Calculated properties

At the r²SCAN+U and PBEsol+U level, quadruple perovskite DyCu3Fe4O12 shows a frequency of the highest polar LO mode of 612 1/cm.